Calculated properties

compound; space group; experiment; functional; isobaric heat capacity at 300 K [J/(mol K)]; specific heat c at T = 300 K [kJ/(kg K)]; electronic specific heat Cel [J/(mol K)]
L12 FePt3; Pm-3m, cubic; -; r²SCAN; 100.4; 0.156; 2.0
ε-iron monosilicide (FeSi); P2_13, cubic; heat capacity = 47.8 J/(mol K) (298.16 K); r²SCAN; 43.6; 0.519; 0.6
Fe15Ir; Pm-3m, cubic; -; r²SCAN; 379; 0.368; 8
ZrTiAs; I4/mmm, tetragonal; -; r²SCAN; 70.8; 0.331; 1.2
Hf5Si3; P63/mcm; -; r²SCAN; 187.2; 0.192; 2.4
L12 Fe3Ga; Pm-3m, cubic; -; r²SCAN; 95.2; 0.400; 1.2
PtSbS; P2_13, cubic; -; r²SCAN; 72.3; 0.207; 0.9
cubic titanium trialuminide (TiAl3); -; TiAl3 (I4/mmm): heat capacity = 98.38 J/(mol K) (298 K); r²SCAN; 90.4; 0.702; 1.6
Fe5SiB2; I4/mcm, tetragonal; -; r²SCAN; 166.4; 0.506; 3.2
YCoGe2; Cmcm, orthorhombic; -; r²SCAN; 96.4; 0.329; 1.2
PuB6 (plutonium hexaboride); Pm-3m, cubic; -; r²SCAN; 96.6; 0.313; 1.4
Ni2MnAl; Fm-3m; -; r²SCAN; 93.2; 0.468; 1.6